{"formula": "Cu2Te4W", "sg": "No. 121", "case": "hole carriers", "xc": "r²SCAN + spin-orbit coupling", "remark": "The undoped crystal's own electrons and holes change the coefficient by 10 μV/K or more up to 10¹⁸ per cm³ at 600 K and up to 10¹⁹ at 900 K, and the second set's often at heavier doping and lower temperature too. Those values hang on the gap, and on giving electrons and holes the same relaxation time. r2SCAN usually makes a gap too narrow. HSE06 gives these bands a gap of 0.95 eV", "Seebeck coefficient at 600 K (doping 1e+18 per cm³) [μV/K]": 559, "Seebeck coefficient at 600 K (doping 1e+19 per cm³) [μV/K]": 396, "Seebeck coefficient at 600 K (doping 1e+20 per cm³) [μV/K]": 210, "Seebeck coefficient at 600 K (doping 1e+21 per cm³) [μV/K]": 78}
{"formula": "AlGeTe", "sg": "R-3m", "xc": "r²SCAN+rVV10", "highest phonon frequency [cm-1]": 405, "mean phonon frequency [cm-1]": 189, "Debye temperature of the mean phonon frequency [K]": 363, "widest phonon gap [cm-1]": 61, "zero point energy [meV/atom]": 35.2, "isochoric specific heat at 298 K [J/(g K)]": 0.301}
{"formula": "cubic SrF2 (110)/tetragonal CuGaSe2 (110) junction", "xc": "r²SCAN+rVV10", "work of separation [J/m²]": 0.649, "shortest distance across [Å]": 1.90, "interface dipole [eV]": -2.14}
{"formula": "Ni5RuSc6", "sg": "No. 65", "xc": "DFT-r2SCAN", "elastic constant (C44) [GPa]": 52.7, "elastic constant (C55) [GPa]": 52.2, "elastic constant (C66) [GPa]": 36.8}